- PtCu3 (Pm-3m): r2SCAN reflectance (λ = 450 nm) 57 %, reflectance (λ = 550 nm) 62 %, reflectance (λ = 633 nm) 65 %, reflectance (λ = 650 nm) 65 %
- Y2Ti3O9 (Pnma): r2SCAN formation energy -3.5 eV atom⁻¹
- BaAg2Si2 (I4/mmm), +2% (110) biaxial strain: PBEsol lowest Γ-point phonon frequency excluding acoustic modes (imaginary reported as negative) 67.23 1/cm
- Ti6GaSb (Pm-3): r2SCAN DOS at the Fermi level (SOC included) 0.97 per eV per atom
- C5H6O4S3 (C2/c): r2SCAN+rVV10 computed VBM–CBM gap 2.5 eV
- TiMn2GeC (Cmcm): r2SCAN crystal density 6.47 g/cc, energy above the lowest-energy combination of other phases 167 meV/atom, cohesive energy per atom 4.86 eV atom⁻¹, density of states at the Fermi energy 0.55 per eV per atom
- Y4Zr3O12 (P-1), substitutional H impurity at the O site (H_O) (site 1 of 6), 1 in every 24 substituted: r2SCAN total spin moment ms of the cell 1 Bohr magnetons, largest atomic spin magnetic moment 0.194 Bohr magnetons
- Mo5Si3(100) (I4/mcm) covered by HfC(100) (Fm-3m): r2SCAN+rVV10 separation work 3.09 J m-2, shortest nearest-neighbor distance across the interface 2.13 Å, work function difference (film minus the substrate) -0.22 eV
- LaMg2Pt (Cmcm): r2SCAN zz component of the La electric-field-gradient tensor in its principal axis system 7.72 ×10²¹ V/m², La NQCC (absolute value) 38.5 MHz, highest-frequency La NQR line 8.19 MHz, zz component of the Mg electric-field-gradient tensor in its principal axis system -0.78 ×10²¹ V/m², Mg quadrupolar asymmetry parameter ηQ 0.73
- Sr4GeTeBr2 (P2/m): r2SCAN+rVV10 electron occupation of the 4s subshell per germanium atom 1.7, DOS-weighted average of E − E_VBM over occupied Ge 4s states -7.14 eV, electron occupation of the 4p subshell per germanium atom 4.5, DOS-weighted average of E − E_VBM over occupied Ge 4p states -0.76 eV, electron occupation of the 5s subshell per tellurium atom 1.8, DOS-weighted average of E − E_VBM over occupied Te 5s states -11.83 eV
- CdZnSe2 (P3m1): r2SCAN+rVV10 shear elastic modulus 19.4 GPa, modulus of elasticity 52.4 GPa, Poisson's ratio σ 0.35, crystal density 5.50 g/cc, hydrostatic bulk modulus 58.4 GPa, universal anisotropy index A^U 0.34
- HfNb2Te6 (P-31m): HSE06+D3(BJ) bulk modulus K 53 GPa
- TiNb2C2(131) slab (C2/m): r2SCAN surface energy σ 2.1 J m-2
- Sr3GaAl3 (C2/m): r2SCAN N(EF) 0.41 per eV per atom
- Lu2CAt2 (P-3m1), calculated at 300 K: r2SCAN+rVV10 κ_lat 3.3 W m⁻¹ K⁻¹, isotopically pure lattice thermal conductivity 3.3 W m⁻¹ K⁻¹, lattice thermal conductivity including grain-boundary scattering (100 nm grains) 2.4 W m⁻¹ K⁻¹, thermal diffusivity of the lattice 2.3 mm²/s, CV 1.46 MJ/(m³ K), heat-capacity-weighted relative anharmonic linewidth (% of phonon frequency) 2.6
- Ba2MgPt2Sn3 (Cm): r2SCAN DOS at the Fermi level (SOC included) 0.40 per eV per atom